DFT results

Crystal  Symmetry  Functional  Result
Na2Li2Cl3Br  P4/mmm, No. 123  r²SCAN+D3(BJ)  unit cell volume 160.7 Å³; number of formula units Z 1
Co2Ru2O7  Fd-3m, No. 227  PBE+U  unit cell volume (Z = 8) 965.4 Å³